Calculated properties

crystal	symmetry	theory	result	lab value
Cu2O3	R-3c	r2SCAN	mass density 6.21 g cm⁻³; ΔE vs. competing phases 66 meV atom⁻¹; cohesive energy per atom 3.82 eV per atom	-
FeSc3C4	Immm	r2SCAN	mass density 4.41 g cm⁻³; ΔE vs. competing phases -15 meV atom⁻¹; cohesive energy per atom 6.40 eV per atom; electronic DOS g(EF) 0.40 per eV per atom	-
Pt5Sc3	P4/mmm	PBE	mass density 13.67 g cm⁻³; ΔE vs. competing phases 57 meV atom⁻¹; cohesive energy per atom 6.09 eV per atom; electronic DOS g(EF) 0.34 per eV per atom	-
PdBaPo	P6_3/mmc	r2SCAN	mass density 8.00 g cm⁻³; ΔE vs. competing phases 94 meV atom⁻¹; cohesive energy per atom 3.93 eV per atom; electronic DOS g(EF) 0.01 per eV per atom	-
SrGaSn	P63/mmc	PBE	mass density 5.26 g cm⁻³; ΔE vs. competing phases -13 meV atom⁻¹; cohesive energy per atom 3.02 eV per atom; electronic DOS g(EF) 0.18 per eV per atom	-
BaAu2SnSe4	I222	r2SCAN+rVV10	mass density 6.97 g cm⁻³; cohesive energy per atom 3.82 eV per atom	-
K3CdAsSe	Pmc21	r2SCAN	mass density 3.38 g cm⁻³; cohesive energy per atom 2.36 eV per atom	-
Co6H	C2/m	r2SCAN	mass density 8.72 g cm⁻³; cohesive energy per atom 4.33 eV per atom; electronic DOS g(EF) 0.60 per eV per atom	-
ordered BeTe0.25Se0.75	P-43m	vdW-DF-cx	mass density 4.50 g cm⁻³; ΔE vs. competing phases 30 meV atom⁻¹	-
Fe2O3	R3m	r2SCAN+U	mass density 4.90 g cm⁻³	Fe2O3 (α, R-3c): density = 5.24 g/cm³ (mineral)
NbO4Cl	Ima2	r2SCAN+rVV10	mass density 3.67 g cm⁻³; cohesive energy per atom 4.75 eV per atom	-
Ga4RhNi3	R3	r2SCAN	mass density 9.07 g cm⁻³; ΔE vs. competing phases 37 meV atom⁻¹; cohesive energy per atom 4.29 eV per atom; electronic DOS g(EF) 0.57 per eV per atom	-
ScCoSi2	R-3m	r2SCAN	mass density 4.57 g cm⁻³; ΔE vs. competing phases 73 meV atom⁻¹; cohesive energy per atom 5.17 eV per atom; electronic DOS g(EF) 0.38 per eV per atom	-
V3AsTe3	P6_3/m	r2SCAN	mass density 5.95 g cm⁻³; ΔE vs. competing phases 38 meV atom⁻¹; cohesive energy per atom 3.95 eV per atom	-
Mo3Ag	P4/mmm	PBEsol	mass density 10.45 g cm⁻³; average nearest-neighbour interatomic distance 2.708 Å; unit-cell edge length a 3.263 Å; c 5.909 Å; average distance from the Ag site to its 8 nearest neighbors 2.809 Å	-
InCsI3	Pnma	r2SCAN+rVV10	mass density 4.75 g cm⁻³; ΔE vs. competing phases 19 meV atom⁻¹; cohesive energy per atom 2.64 eV per atom; electronic DOS g(EF) 0.23 per eV per atom	-
Sr2Rh2Ir3B4	C2/m	r2SCAN	mass density 10.49 g cm⁻³; ΔE vs. competing phases 26 meV atom⁻¹; cohesive energy per atom 6.14 eV per atom; electronic DOS g(EF) 0.35 per eV per atom	-
Cu2Li10BN5	C2/m	r2SCAN	mass density 2.08 g cm⁻³; ΔE vs. competing phases 107 meV atom⁻¹; cohesive energy per atom 3.47 eV per atom	-
Fe10Mn10B19	P1	r2SCAN	mass density 6.70 g cm⁻³; ΔE vs. competing phases 30 meV atom⁻¹; cohesive energy per atom 5.40 eV per atom; electronic DOS g(EF) 0.42 per eV per atom	-
IrTcI4Cl2	C2/m	r2SCAN+rVV10	mass density 5.83 g cm⁻³; cohesive energy per atom 3.20 eV per atom	-
K3YIr2O9	P63/mmc	r2SCAN	mass density 5.54 g cm⁻³; cohesive energy per atom 4.79 eV per atom	-
cubic double perovskite AgBa2IO6	-	r2SCAN	mass density 6.63 g cm⁻³; ΔE vs. competing phases -16 meV atom⁻¹; cohesive energy per atom 4.18 eV per atom	-
double perovskite ScNaCs2F6	-	r2SCAN	mass density 4.33 g cm⁻³; ΔE vs. competing phases -34 meV atom⁻¹; cohesive energy per atom 4.76 eV per atom	-
MoS3	Im-3	PBE	mass density 4.29 g cm⁻³; ΔE vs. competing phases 320 meV atom⁻¹; cohesive energy per atom 4.22 eV per atom; electronic DOS g(EF) 0.20 per eV per atom	-